First-principles data

Compound; Space group; Functional; Bare plasma frequency ω_pl [eV]; Fermi velocity v_F (rms) [×10⁵ m/s]; λ × ρ_0 [×10⁻¹⁶ Ω m²]; Lowest Drude plasma frequency [eV]; Largest principal plasma frequency [eV]; ρλ along the most favorable axis [×10⁻¹⁶ Ω m²]
Ag2Ba5Ga; #140; DFT-r2SCAN; 1.60; 2.31; 48.1; 1.38; 1.70; 43.7
Co2MoNb3; #42; DFT-r2SCAN; 3.25; 2.79; 13.9; 3.08; 3.46; 12.6
Fe2Pt; #12; DFT-r2SCAN; 5.69; 5.28; 11.1; 5.56; 5.81; 9.81
CuFr2O2; #139; r2SCAN+rVV10; 1.44; 1.82; 43.9; 0.52; 1.72; 30.6
Mg2Rh3Sn2; #166; DFT-r2SCAN; 4.90; 5.18; 12.2; 3.25; 5.54; 9.84
Al4CoGd2Ge2; #139; DFT-r2SCAN; 2.67; 4.88; 34.9; 1.37; 3.12; 25.3
NaYbP2S6; P-1; DFT-r2SCAN; 0.46; 0.61; 173; 0.30; 0.61; 120
Sc2Fe6Ge3; P-62m; DFT-r2SCAN; 1.84; 1.83; 28.8; 1.52; 2.35; 18.4
CoNiPd6; #123; DFT-r2SCAN; 5.89; 4.09; 7.93; 5.84; 5.92; 7.86
Au2Bi6NiPd; #14; r2SCAN+rVV10; 3.86; 5.58; 19.7; 3.62; 4.13; 17.8
BaPdAuIn2; P4/nmm; DFT-r2SCAN; 4.34; 6.41; 17.4; 3.10; 4.84; 13.9
AuOY3; #63; DFT-r2SCAN; 2.46; 2.46; 22.0; 1.33; 2.99; 15.6
AgBaCaPd; #160; DFT-r2SCAN; 3.42; 5.53; 23.9; 3.20; 3.52; 23.0
In4PtY; #63; DFT-r2SCAN; 4.08; 8.07; 25.0; 3.09; 5.02; 16.7
La3Al2Sn4; C2/m; DFT-r2SCAN; 3.51; 5.10; 21.7; 2.94; 3.97; 17.9
Au3Ba3Pd; #44; DFT-r2SCAN; 2.74; 4.11; 30.2; 2.48; 2.99; 27.1